Computed values

HSE06 + SOC predicts that n-type carriers in monoclinic SrBiO$_{3}$ has a highest power factor over relaxation time (with a coefficient of at least 100 microvolt per K, 300 K) of 2.6 ×10¹⁰ W/(m K² s) and a highest power factor over relaxation time (with a coefficient of at least 100 microvolt per K, 600 K) of 18 ×10¹⁰ W/(m K² s).
DFT-r2SCAN predicts that the point defect Vac$_\text{Sc}^{0}$ in Sc$_{2}$HfB$_{6}$ (space group P6/mmm) (supercell size: 27 atoms) has a mean outward shift of the defect site's first shell of neighbours of 0.029 Å and a largest shift of a host atom of 0.051 Å.
r2SCAN+rVV10 predicts that BaAlBi$_{2}$ (space group Cmcm) has a mean Bader basin volume (Ba) of 30.8 Å³, a mean Bader basin volume (Al) of 15.8 Å³ and a mean Bader basin volume (Bi) of 43.7 Å³.
r2SCAN with HSE06 band edges gives the point defect N$_\text{O}$ in LaV$_{3}$O$_{9}$ (space group P2$_{1}$/m) (Wyckoff 4f, x = 0.39, y = 0.59, z = 0.56, most favourable chemical potentials for this defect) (remark: further charges may be stable) a formation energy with Fermi level at valence band top (charge +3) of -1.13 eV, a formation energy with Fermi level at valence band top (charge +2) of 0.43 eV, a formation energy with Fermi level at valence band top (charge +1) of 2.24 eV, a formation energy with Fermi level at valence band top (charge 0) of 4.39 eV and a formation energy with Fermi level at valence band top (charge -1) of 6.21 eV.